Computed values

AgSnSe2 (P4/mmm) by r²SCAN -> nearest neighbours (Ag–Se) 2.82 Å, nearest neighbours (Sn–Se) 2.82 Å
antiferroelectric KCN by BEEF-vdW -> energy of formation -0.40 eV per atom [experimental value: KCN (Fm-3m): formation enthalpy -113 kJ/mol (298 K)]